Simulation summary

## GdAlO3 perovskite [Pnma]
DFT-HSE06 results
polycrystalline shear modulus G: 122 GPa
Young's modulus (isotropic average): 306 GPa
Poisson coefficient ν in the isotropic approximation: 0.248
elastic stiffness constant C11: 301 GPa
elastic stiffness constant C12: 127 GPa
elastic stiffness constant C13: 121 GPa
experimental value: shear modulus 120 GPa (perovskite, isotropic aggregate value)

## monoclinic PbCuIrO5 [C2/m, No. 12]
r2SCAN+U results
calculated energy gap including spin-orbit interaction: 0.00 eV

## hexagonal Sc5Ni3 [P6_3/mcm, No. 193]
DFT-r2SCAN results
N_3d(E_F) of Sc in states/(eV·Sc atom): 0.98
N_3d(E_F) of Ni in states/(eV·Ni atom): 0.29

## orthorhombic Mg2RuIn [Imm2, No. 44]
DFT-r2SCAN results
main component V_zz of the EFG tensor at Ru: 4.65 ×10²¹ V/m²
Ru quadrupolar asymmetry parameter η_Q: 0.12
magnitude of the Ru quadrupole coupling constant: 51.8 MHz
highest ν_NQR(Ru): 15.5 MHz
main component V_zz of the EFG tensor at In: -7.92 ×10²¹ V/m²
In quadrupolar asymmetry parameter η_Q: 0.08

## monoclinic Ge2P2S6 [Pc, No. 7], chlorine substituting for sulfur (ClS), 2a (0.48, 0.45, 0.28), allowed μ_i giving the lowest defect ΔH_f
r2SCAN+rVV10 with HSE06 band edges results
formation energy at the VBM for charge state +1: -0.29 eV
formation energy at the VBM for charge state -1: 2.33 eV

## monoclinic AuSbSe [Pc, No. 7]
r2SCAN+rVV10 results
average Bader volume per Au atom: 24.6 Å^3
average Bader volume per Sb atom: 26.6 Å^3
average Bader volume per Se atom: 26.8 Å^3

## orthorhombic YIr2In5 [Immm, No. 71]
DFT-r2SCAN results
formation energy per atom: -0.37 eV/atom

## rhombohedral ordered In0.4Al0.6As0.4Sb0.6 [R3m, No. 160]
DFT-PBEsol results
lowest Γ-point phonon frequency excluding acoustic modes (imaginary reported as negative): 29.89 cm-1

## Sc3Ir2CoSn3 [P-62m], Nb substituting for Sc, 1 in 9
vdW-DF-C09 results
remark: doubtful
DOS near E_F (about ±0.4 eV): 0.515 states/eV per atom
cell spin magnetic moment: 0.001 μ_B
maximum local spin moment: 0.001 μ_B

## (100)-oriented monoclinic Ba2NdRuO6 surface [C2/m, No. 12], terminated by 2 O over NdRu, from the bulk band edges
DFT-r2SCAN results
remark: 4f levels left out
valence band maximum below the vacuum level: 4.55 eV

## tetragonal RbCs2NbO4 [I-42m, No. 121]
SevenNet-0 (machine-learned potential) results
formation energy per atom: -2.14 eV/atom

## rhombohedral IrRhNi2Al4 [R-3m, No. 166]
DFT-HSE06 results
calculated electronic band gap: 0.00 eV